| formula | symmetry | functional | high-to-low edge ratio of the lowest-lying vibrational band gap at the r2SCAN level (1 if no gap opens) | ZPVE (r²SCAN) [meV atom⁻¹] | vibrational contribution to the entropy at 298 K using the r²SCAN functional [J/(mol K)] | expt. |
|---|---|---|---|---|---|---|
| TiRe | Pm-3m | r²SCAN, harmonic | 1.13 | 37.1 | 58.8 | - |
| Hf2V3Co | R-3m, #166 | r²SCAN, harmonic | 1 | 33.8 | 186.0 | - |
| zinc-blende BeS | F-43m | r²SCAN, harmonic | 1.33 | 75.5 | 29.6 | standard entropy 34 J/(mol K) (cubic) |
| HfTiAl | P6_3/mmc, #194 | r²SCAN, harmonic | 1.05 | 37.4 | 90.0 | - |